{"formula": "tetragonal FeGe2", "sg": "I4/mcm", "xc": "DFT-PBE", "remark": "not the ground state", "magnetic moment [μB per formula unit]": 1.16}
{"formula": "orthorhombic VTcB2", "sg": "Amm2", "xc": "DFT-r2SCAN", "total magnetic moment per formula unit [μB]": 0.00}